Calculated properties

DFT-r2SCAN run on CaCu8As4 (I4/m) finished: unit-cell volume = 404.1 Å³, number of formula units Z = 2, volume per atom = 15.54 Å³
PET-OMAD-S (machine-learned potential) run on YGa3 (#166) finished: unit-cell volume (hexagonal axes, 48 atoms) = 895.2 Å³, volume per atom = 18.65 Å³
r2SCAN+rVV10 run on ordered SiSe1.5S0.5 (#8) finished: unit-cell volume (12 atoms) = 326.6 Å³
DFT-r2SCAN run on RbKNaSb (#186) finished: unit-cell volume = 315.9 Å³, number of atoms in the cell = 8